First-principles data

r2SCAN+rVV10 predicts that UAsSe4 (P2/m) has a net magnetic moment μ of 0.00 μ_B/atom. r2SCAN meta-GGA predicts that La₂MnPt₄Si₃ (No. 115) has a net magnetic moment μ of 0.00 μ_B/atom. r2SCAN meta-GGA predicts that MgZrZn (I4mm) has a net magnetic moment μ of 0.16 μ_B/atom. r2SCAN+U gives Mn3Fe4V6O24 (P-1) a net magnetic moment μ of 0.00 μ_B/atom.